Calculated properties

formula & space group & functional & remark & result \\
\hline
SnPtO4 & Pnma & r²SCAN & - & cell volume (Z = 4) 313.4 Å³ \\
RuIr & P-6m2 & MACE-MPA-0 (machine-learned potential) & - & volume of the unit cell 28.20 Å³; number of formula units Z 1; volume per atom 14.10 Å³ \\
Al3Co & Cmcm & SevenNet-0 (machine-learned potential) & - & volume of the conventional unit cell 220.3 Å³; number of formula units Z 4 \\
ZnBe2MgSe4 & P-42m & PBEsol & - & cell volume V 162.7 Å³; number of formula units Z 1 \\
Ti2Al3Ta2 & R-3m & HSE06 & - & unit cell volume (hexagonal axes, Z = 3) 344.9 Å³ \\
In4N3BrCl2 & Cm & MACE-MPA-0 (machine-learned potential) & doubtful: it relaxed to a cell whose proportions differ from the given one's by over 8% & unit cell volume 469.1 Å³; number of atoms in the cell 20; volume per atom 23.46 Å³ \\
VCl2 & C2/m & vdW-DF-cx+U & - & unit-cell volume (6 atoms) 132.2 Å³ \\
chalcopyrite ZnGeSb2 & I-42d & r²SCAN & - & conventional cell volume 455.4 Å³; number of atoms in the cell 16 \\